Simulation summary

crystal  space group  functional  heat of formation [eV per atom]
Y3GeO7  C222_1  DFT (r2SCAN)  -3.10